DFT results

formula	symmetry	system	method	result
intermetallic Sr2Zn3Al5	P-4m2	-1.5% biaxial strain in the (110) plane	r2SCAN-L	strain-induced change in total energy 3.868 meV atom⁻¹; average in-plane stress (tensile positive) -1.810 GPa
Ba2Pd6GaAs (barium palladium gallium arsenide)	R-3m	-0.5% uniaxial strain along [0001]	HSE06	strain-induced change in total energy 0.111 meV atom⁻¹; applied uniaxial stress (σ > 0 for tension) -0.292 GPa
C3H6CrN2O6	P21/m	-2.25% biaxial strain in the (001) plane, other dimensions held	rVV10	strain-induced change in total energy 1.611 meV atom⁻¹; average in-plane stress (tensile positive) -1.180 GPa
LaBiS (lanthanum bismuth sulfide)	P4/nmm	-2.4% biaxial strain in the (001) plane, other dimensions held	r2SCAN	strain-induced change in total energy 21.07 meV atom⁻¹; average in-plane stress (tensile positive) -5.231 GPa
Be2ZnHgS4	P-42m	-1% biaxial strain in the (001) plane	r2SCAN	strain-induced change in total energy 1.234 meV atom⁻¹; average in-plane stress (tensile positive) -1.099 GPa
Co4Ga	I4/m	-3.6% biaxial strain in the (001) plane, other dimensions held	PBEsol	strain-induced change in total energy 46.14 meV atom⁻¹; average in-plane stress (tensile positive) -20.48 GPa
Hf2S	P63/mmc	+1.2% biaxial strain in the (10-10) plane	HSE06	strain-induced change in total energy 4.986 meV atom⁻¹; average in-plane stress (tensile positive) 3.368 GPa
ordered Cd0.75Zn0.25Se	Amm2	+2.4% shear strain between [010] and [100]	LDA	strain-induced change in total energy 0.507 meV atom⁻¹; shear stress 0.260 GPa